Computed values

Crystal	Theory	W_sep [J/m²]	Shortest nearest-neighbor distance across the interface [angstrom]	Potential step due to the interface dipole [eV]
Pnnm FeP2(010) on I-42d CuInS2(103)	r²SCAN+rVV10	1.23	2.08	-0.299